Ni2Pd3Te5Se5 (Pca21) was studied in r²SCAN+rVV10, where its net magnetic moment per formula unit equals 0.00 μB.

Within r²SCAN+rVV10, Zn₂AuInTe₄ (I-4) is found to have a magnetic moment of 0.00 μB/formula unit.

Within PBEsol, LaFeSi (I41md) (remark: another spin order may be lower) is found to have a net moment of 1.58 μB/formula unit.

SrNi₉As₂P₃ (P6₃/mmc) was studied in PBE, where its total magnetic moment per formula unit equals 0.00 μB.